First-principles data

monoclinic KThReN₄ (#11)
functional: DFT (r2SCAN)
avg. Bader vol. (K): 21.5 Å³
avg. Bader vol. (Th): 20.4 Å³
avg. Bader vol. (Re): 12.9 Å³
avg. Bader vol. (N): 18.9 Å³